DFT results

compound	space group	method	result
monoclinic MoTi$_{2}$HfC$_{2}$N$_{2}$	C2	PET-OMAD-S (machine-learned potential)	unit cell volume 164.6 Å³; number of formula units Z 2
monoclinic Ga$_{3}$In$_{2}$AgS$_{4}$Se$_{4}$	P2	PBEsol	unit cell volume 337.0 Å³; number of formula units Z 1
Ti(CO3)2	P21/c	r²SCAN+rVV10	unit cell volume (Z = 2) 190.4 Å³
wurtzite BAs	P63mc	HSE06	unit cell volume (4 atoms) 54.22 Å³